Calculated properties

NaCuTe [Pnma]
functional: r2SCAN+rVV10
heat of formation: -0.56 eV atom⁻¹

iron(III) oxide-hydroxide [Pnnm]
functional: GGA-PBE
heat of formation: -1.11 eV atom⁻¹
measured: FeO2H (goethite (α), Pnma): formation enthalpy -559.3 kJ/mol (298 K)